At the DFT-r2SCAN level, Zr2RhPd (#26) shows a Zr 4d PDOS at EF (states/eV/Zr atom) of 1.00, a Rh 4d PDOS at EF (states/eV/Rh atom) of 0.25 and a Pd 4d PDOS at EF (states/eV/Pd atom) of 0.14.

At the DFT-r2SCAN level, MgZrIn2 (Cmmm) shows a Zr 4d PDOS at EF (states/eV/Zr atom) of 0.91, an In 5s PDOS at EF (states/eV/In atom) of 0.023 and an In 5p PDOS at EF (states/eV/In atom) of 0.18.

At the DFT-r2SCAN level, Ti2ReHg (#123) shows a Ti 3d PDOS at EF (states/eV/Ti atom) of 1.05, a Re 5d PDOS at EF (states/eV/Re atom) of 0.15 and a Hg 5d PDOS at EF (states/eV/Hg atom) of 0.045.

At the r2SCAN+rVV10 level, Ba3Sn4Bi4 (#71) shows a Ba 5d PDOS at EF (states/eV/Ba atom) of 0.23, a Sn 5s PDOS at EF (states/eV/Sn atom) of 0.046, a Sn 5p PDOS at EF (states/eV/Sn atom) of 0.37, a Bi 6s PDOS at EF (states/eV/Bi atom) of 0.043 and a Bi 6p PDOS at EF (states/eV/Bi atom) of 0.34.

According to DFT-r2SCAN, HfZr2Ni9 (#123) has a Hf 5d PDOS at EF (states/eV/Hf atom) of 0.18, a Zr 4d PDOS at EF (states/eV/Zr atom) of 0.25 and a Ni 3d PDOS at EF (states/eV/Ni atom) of 0.13.

At the DFT-r2SCAN level, Mg3Ni4In (P4/mmm) shows a Ni 3d PDOS at EF (states/eV/Ni atom) of 0.61, an In 5s PDOS at EF (states/eV/In atom) of 0.054 and an In 5p PDOS at EF (states/eV/In atom) of 0.45.

According to DFT-r2SCAN, Ti2Ga3Al4 (C2/m) has a Ti 3d PDOS at EF (states/eV/Ti atom) of 1.12, a Ga 4s PDOS at EF (states/eV/Ga atom) of 0.021, a Ga 4p PDOS at EF (states/eV/Ga atom) of 0.15 and an Al 3p PDOS at EF (states/eV/Al atom) of 0.15.

At the DFT-r2SCAN level, Ti3Mo2Ga (Cmmm) shows a Ti 3d PDOS at EF (states/eV/Ti atom) of 0.81, a Mo 4d PDOS at EF (states/eV/Mo atom) of 0.98, a Ga 4s PDOS at EF (states/eV/Ga atom) of 0.023 and a Ga 4p PDOS at EF (states/eV/Ga atom) of 0.33.

At the DFT-r2SCAN level, PuRh2Au (#123) shows a Pu 6d PDOS at EF (states/eV/Pu atom) of 0.32, a Pu 5f PDOS at EF (states/eV/Pu atom) of 0.97, a Rh 4d PDOS at EF (states/eV/Rh atom) of 0.76 and an Au 5d PDOS at EF (states/eV/Au atom) of 0.18.

At the r2SCAN+rVV10 level, rock-salt scandium antimonide shows a Sc 3d PDOS at EF (states/eV/Sc atom) of 0.20, a Sb 5s PDOS at EF (states/eV/Sb atom) of 0.001 and a Sb 5p PDOS at EF (states/eV/Sb atom) of 0.083.

At the DFT-r2SCAN level, ScIrGe (#129) shows a Sc 3d PDOS at EF (states/eV/Sc atom) of 0.49, an Ir 5d PDOS at EF (states/eV/Ir atom) of 0.15, a Ge 4s PDOS at EF (states/eV/Ge atom) of 0.004 and a Ge 4p PDOS at EF (states/eV/Ge atom) of 0.19.

According to DFT-r2SCAN, Ca8Rh2Pd (Cm) has a Ca 3d PDOS at EF (states/eV/Ca atom) of 0.45, a Rh 4d PDOS at EF (states/eV/Rh atom) of 0.22 and a Pd 4d PDOS at EF (states/eV/Pd atom) of 0.089.